Computed values

orthorhombic CsMgAuSe2 [#66] / r2SCAN / atomic volume 30.6 A^3/atom
hexagonal Cu2AgSn [#187] / PBEsol / electronic density of states near the Fermi level (within about 0.2 eV) 0.431 states/eV per atom / ⟨v_F⟩ 8.840 10⁵ m/s / elastic stiffness constant C11 101.1 GPa / elastic stiffness constant C12 110.5 GPa / elastic stiffness constant C13 76.50 GPa / elastic stiffness constant C33 151.0 GPa
tetragonal KMn4Sb2As [#123] / PBE / E_f -0.08 eV/atom
monoclinic metaarsenous acid [#7] / r2SCAN+D4 / atomic volume 12.9 A^3/atom